Computed values

With PBEsol with the coupling to phonons, we obtain for GaV3C in Cmcm a γ of 10.03 mJ/(mol K²).